crystal, symmetry, method, remark, result
Fe8VS8, Fm-3m, r²SCAN, -, magnetic moment 0.00 μB per formula unit
BaB5C2N2H3, #7, r²SCAN, -, magnetic moment 0.00 μB/formula unit
Fe2NiLiF8, #2, r2SCAN+U, -, magnetic moment per formula unit 7.00 μB
AlCoMn, #129, LDA, another spin order may be lower, net magnetic moment 1.38 μB per formula unit
Co2Ba3Ge4O14, #5, PBE+U, -, magnetic moment 0.00 μB/formula unit
vanadyl arsenate (VO(AsO4)), #14, r2SCAN+rVV10, -, net magnetic moment 0.00 μB/formula unit
ZrRuBeSi, F-43m, GGA-PBEsol, -, magnetic moment per formula unit 0.00 μB
InCoPtSc, #216, rSCAN, other calculations of this phase find no net moment, total spin moment per formula unit 1.19 μB
Sc6GeS5, C2/m, r²SCAN, -, magnetic moment 0.00 μB/formula unit
Cs2TaO2N, Cmcm, HSEsol, -, net magnetic moment 0.00 μB per formula unit
Ir8Ni8Sc6Si7, #225, r²SCAN, -, magnetic moment per formula unit 0.00 μB
BaLa2ZnO5, I4/mcm, HSE06, -, magnetic moment per formula unit 0.00 μB
GaLu4Te3, #13, r²SCAN, -, net moment per formula unit 0.00 μB
lanthanum oxyiodide (LaOI), #129, r²SCAN, -, total spin moment 0.00 μB/formula unit
rhombohedral BiI3, R-3, r2SCAN+rVV10, -, net moment per formula unit 0.00 μB
NbCo, Pm-3m, r²SCAN, -, total spin moment 1.86 μB per formula unit